First-principles data

formula	space group	system	method	remark	QE at 630 nm [%]
Pd3P4S2	P21/c	wavelength: 630, thickness: 500, diameter: 5, bias: 0, gap: HSE06, bands: semilocal, shift: 0.17	a photodiode's simulation (drift-diffusion from r²SCAN+rVV10 and HSE06, with an input set by hand)	with an input set by hand	38